r2SCAN, quasi-harmonic to first order gives Ir2Ru (Immm, no. 71) an average linear CTE at room temperature (r2SCAN) of 6.75 10⁻⁶/K, a linear thermal expansivity α averaged from 300 K to 1000 K using the r2SCAN meta-GGA of 7.1 10⁻⁶/K, a Grüneisen γ (300 K, r²SCAN) of 2.52 and an isochoric temperature derivative of pressure at room temperature from r2SCAN of 7.30 MPa/K.

r2SCAN, quasi-harmonic to first order predicts that Al5O12Sc3 (Ia-3d, no. 230) has an average linear CTE at room temperature (r2SCAN) of 8.3 10⁻⁶/K, a linear thermal expansivity α averaged from 300 K to 1000 K using the r2SCAN meta-GGA of 10.0 10⁻⁶/K, a Grüneisen γ (300 K, r²SCAN) of 1.66 and an isochoric temperature derivative of pressure at room temperature from r2SCAN of 4.71 MPa/K.

r2SCAN, quasi-harmonic to first order predicts that cristobalite-type boron arsenate (I-4, no. 82) has an average linear CTE at room temperature (r2SCAN) of 5.3 10⁻⁶/K, a linear thermal expansivity α averaged from 300 K to 1000 K using the r2SCAN meta-GGA of 7.5 10⁻⁶/K, a Grüneisen γ (300 K, r²SCAN) of 0.41 and an isochoric temperature derivative of pressure at room temperature from r2SCAN of 0.86 MPa/K.

r2SCAN+rVV10, quasi-harmonic to first order gives Bi2PbTe4 (R-3m, no. 166) an average linear CTE at room temperature (r2SCAN) of 15.1 10⁻⁶/K, a Grüneisen γ (300 K, r²SCAN) of 1.16, an isochoric temperature derivative of pressure at room temperature from r2SCAN of 1.36 MPa/K, a r2SCAN lattice thermal expansion coefficient (1/a)(da/dT) at room temperature of 13.6 10⁻⁶/K, a linear thermal expansion coefficient along the b axis at room temperature (r2SCAN) of 13.6 10⁻⁶/K and a thermal expansion coefficient along the c axis at room temperature calculated with r2SCAN of 18.1 10⁻⁶/K.

r2SCAN, quasi-harmonic to first order gives CaRu2C2 (Fddd) an average linear CTE at room temperature (r2SCAN) of 5.71 10⁻⁶/K, a linear thermal expansivity α averaged from 300 K to 1000 K using the r2SCAN meta-GGA of 6.7 10⁻⁶/K, a Grüneisen γ (300 K, r²SCAN) of 1.38 and an isochoric temperature derivative of pressure at room temperature from r2SCAN of 3.42 MPa/K.